Simulation summary

| Compound | Symmetry | Theory | Result |
|---|---|---|---|
| La2Rh2In | P4/mbm | r2SCAN | unit-cell volume (Z = 2) 233.9 Å³ |
| Al3In3P5Sb | P3m1, No. 156 | MS-B86bl | unit-cell volume 296.3 Å³; number of formula units Z 1; volume per atom 24.69 Å³ |
| Au2Pd3Pt3 | C2/m, No. 12 | r2SCAN | unit-cell volume 250.7 Å³; number of formula units Z 2 |
| In6O12W | R-3, No. 148 | PBEsol | unit-cell volume (hexagonal axes) 704.7 Å³; number of atoms in the cell 57 |
| YGaO3 | R3c | HSEsol | unit-cell volume (hexagonal axes) 328.8 Å³; number of formula units Z 6 |
| Nb3W2 | Fmmm, No. 69 | SG4 | unit-cell volume (20 atoms) 333.8 Å³ |
| ordered SnSSe0.25Te0.75 | Cm, No. 8 | SevenNet-0 (machine-learned potential) | unit-cell volume (24 atoms) 681.3 Å³ |
| As3Ga2In | P6_3mc, No. 186 | PBE | unit-cell volume (12 atoms) 308.6 Å³ |
| PtTe2 | Pbca, No. 61 | r2SCAN+rVV10 | unit-cell volume (Z = 4) 335.4 Å³; volume per atom 27.95 Å³ |
| C16H14IN3Se2 | P1, No. 1 | r2SCAN+D3(BJ) | unit-cell volume (36 atoms) 420.2 Å³ |
| Li2CS3 | P21/m | vdW-DF2 | unit-cell volume (12 atoms) 248.6 Å³; volume per atom 20.72 Å³ |
| BePbSb2 | I-42d, No. 122 | HSE06 | unit-cell volume 463.5 Å³; number of atoms in the cell 16; volume per atom 28.97 Å³ |